Simulation summary

* MgAg5Ga6 in C2/m: r2SCAN absorptive part of the interband relative permittivity at 0.5 eV 125, absorptive part of the interband relative permittivity at 0.75 eV 59, absorptive part of the interband relative permittivity at 1 eV 44, absorptive part of the interband relative permittivity at 1.25 eV 32, absorptive part of the interband relative permittivity at 1.5 eV 22, absorptive part of the interband relative permittivity at 2 eV 17
* Fe5Ni4 in I4/mmm: r2SCAN magnetization M 1.89 μ_B/atom
* Mg2In5Ga in Cmcm: r2SCAN hyperbolic window width 0.00 eV, interband ε_2 averaged over 800–2500 nm 92
* Ca5AgCl12 in C2/m: r²SCAN+rVV10 m(Ag) 0.40 Bohr magnetons
* SrAu2ZnSi in I-4m2: r2SCAN unscreened intraband plasma energy 4.86 eV, minimum Drude plasma frequency over polarization directions 3.84 eV, lowest volume plasmon energy E_p 12.24 eV, −ε_1/ε_2 at 633 nm 0.12, solar absorptance α_s (opaque) 38 %, luminous transmittance T_lum for a 10 nm thin film 18 %
* Ba2Mg3AgGe4 in P-4m2, neutral V(Ag), Ag-rich: r2SCAN defect formation energy without geometry optimisation 1.70 eV, net magnetic moment change Δμ 0.0 Bohr magnetons
* Cu2Hg0.75Co0.25GeS4 in I-42m, random alloy: r2SCAN ρ_calc 5.27 g cm⁻³, (V − V_Vegard)/V_Vegard -0.1 %
* C24H12F8I2N6O2 in P-1: r²SCAN+rVV10 E above hull 424 meV/atom, E_coh per atom 5.00 eV atom⁻¹, ρ_calc 2.22 g cm⁻³, E_form (SOC) -0.230 eV atom⁻¹